DFT results

Within rSCAN, Ca2SeS (space group #123) (remark: doubtful: it includes the strain energy of another functional's geometry) is found to have a CaS–CaSe mixing energy (Fm-3m endmembers as reference) of 16.61 meV per atom.